DFT results

When cubic WNbTaTi (F$\bar{4}$3m, no. 216) is calculated with DFT-r2SCAN, the G-modulus is 51.0 GPa, the modulus of elasticity is 140 GPa, the Poisson's ratio is 0.38, the ρ is 12.3 g/cc, the bulk modulus (K) is 192 GPa and the elastic anisotropy index Aᵁ is 0.13.
When orthorhombic VNb$_3$ (Cmcm, no. 63) is calculated with DFT-r2SCAN, the G-modulus is 43 GPa and the modulus of elasticity is 117 GPa.
When monoclinic MgCO$_3$·3H$_2$O (P2$_1$/c, no. 14) is calculated with r2SCAN+rVV10, the G-modulus is 16.0 GPa, the modulus of elasticity is 42.7 GPa, the Poisson's ratio is 0.33, the ρ is 1.92 g/cc, the bulk modulus (K) is 39.1 GPa and the elastic anisotropy index Aᵁ is 0.97. In the lab, it shows a density of 1.856 g/cm³ (nesquehonite, calculated from X-ray cell).
We ran DFT-r2SCAN on Sr2Pd2Zn15 (R-3m) and found that its G-modulus is 39.7 GPa, its modulus of elasticity is 102 GPa, its Poisson's ratio is 0.28, its ρ is 7.27 g/cc, its bulk modulus (K) is 78.1 GPa and its elastic anisotropy index Aᵁ is 0.22.
We ran DFT-r2SCAN on orthorhombic TiInMgS$_4$ (Imma, no. 74) and found that its G-modulus is 26.0 GPa, its modulus of elasticity is 70.1 GPa, its Poisson's ratio is 0.35, its ρ is 3.51 g/cc, its bulk modulus (K) is 76.2 GPa and its elastic anisotropy index Aᵁ is 1.5.
When monoclinic HgAg$_2$GeTeS$_3$ (Cm, no. 8) is calculated with r2SCAN+rVV10, the G-modulus is 15 GPa and the modulus of elasticity is 40 GPa.
When monoclinic SnZnCa$_2$F$_8$ (P2/m, no. 10) is calculated with DFT-r2SCAN, the G-modulus is 22.7 GPa, the modulus of elasticity is 62.4 GPa, the Poisson's ratio is 0.37, the ρ is 4.27 g/cc, the bulk modulus (K) is 81.9 GPa and the elastic anisotropy index Aᵁ is 3.6.
We ran DFT-r2SCAN on orthorhombic IrPtCa$_2$N$_2$ (Pmmm, no. 47) and found that its G-modulus is 56.2 GPa, its modulus of elasticity is 146 GPa, its Poisson's ratio is 0.30, its ρ is 8.20 g/cc, its bulk modulus (K) is 102 GPa and its elastic anisotropy index Aᵁ is 3.9.
We ran DFT-r2SCAN on rock-salt YP (Fm-3m) and found that its G-modulus is 64.6 GPa, its modulus of elasticity is 156 GPa, its Poisson's ratio is 0.21, its ρ is 4.34 g/cc, its bulk modulus (K) is 90.2 GPa and its elastic anisotropy index Aᵁ is 0.35. Experimentally, it has a density of 4.32 g/cm³ (X-ray).
When tetragonal PdFeZr$_2$Sb$_2$ (I$\bar{4}$2d, no. 122) is calculated with DFT-r2SCAN, the G-modulus is 68.1 GPa, the modulus of elasticity is 175 GPa, the Poisson's ratio is 0.29, the ρ is 8.12 g/cc, the bulk modulus (K) is 138 GPa and the elastic anisotropy index Aᵁ is 0.02.
When ThVN2 (Pnma) is calculated with DFT-r2SCAN, the G-modulus is 110 GPa and the modulus of elasticity is 277 GPa.
We ran DFT-r2SCAN on Ti3SiB4 (P-6m2) and found that its G-modulus is 191 GPa and its modulus of elasticity is 440 GPa.
We ran DFT-r2SCAN on tetragonal Ni$_2$YLa$_2$B$_2$N$_3$ (I4/mmm, no. 139) and found that its G-modulus is 70.6 GPa, its modulus of elasticity is 184 GPa, its Poisson's ratio is 0.31, its ρ is 6.80 g/cc, its bulk modulus (K) is 158 GPa and its elastic anisotropy index Aᵁ is 0.98.
We ran DFT-r2SCAN on monoclinic Ca$_2$Ge$_2$Si (C2/m, no. 12) and found that its G-modulus is 31.7 GPa, its modulus of elasticity is 78.8 GPa, its Poisson's ratio is 0.24, its ρ is 3.67 g/cc, its bulk modulus (K) is 49.7 GPa and its elastic anisotropy index Aᵁ is 0.57.
When orthorhombic Zn$_4$Au$_3$Cu$_4$ (Immm, no. 71) is calculated with DFT-r2SCAN, the G-modulus is 30.6 GPa, the modulus of elasticity is 85.6 GPa, the Poisson's ratio is 0.40, the ρ is 12 g/cc, the bulk modulus (K) is 140 GPa and the elastic anisotropy index Aᵁ is 13.
When tetragonal In$_5$PdY (P4/mmm, no. 123) is calculated with DFT-r2SCAN, the G-modulus is 28.5 GPa, the modulus of elasticity is 75.3 GPa, the Poisson's ratio is 0.32, the ρ is 7.82 g/cc, the bulk modulus (K) is 70.6 GPa and the elastic anisotropy index Aᵁ is 0.26.